First-principles data

According to r²SCAN, interstitial N (N_{i}) in YGe64 (space group P-43m) has an effective volume of one added nitrogen atom of 10.5 Å^3 and a difference in total cell magnetic moment (with minus without one interstitial N atom) of 0.00 μ_B.
According to r²SCAN, interstitial N (N_{i}) in α-strontium metasilicate (space group C2/c) has an effective volume of one added nitrogen atom of 12.0 Å^3 and a difference in total cell magnetic moment (with minus without one interstitial N atom) of 1 μ_B.
According to r²SCAN, interstitial N (N_{i}) in RuAlO4 (space group P21/c) has an effective volume of one added nitrogen atom of 12.5 Å^3 and a difference in total cell magnetic moment (with minus without one interstitial N atom) of 0.99 μ_B.